Q: What does r2SCAN+rVV10 give for Gd3MgAu4 in Im-3m, #229?
A: The atomic volume is 22.1 Å³/atom.

Q: What does r²SCAN give for Al3NP2 in P3m1, #156?
A: The enthalpy of formation is -0.73 eV atom⁻¹.